When AgFePt2 [P4/mmm, no. 123] (lattice parameters set to FePt2Zn values) is calculated with N12, the orbital moment of the most magnetic element is 0.047 μ_B.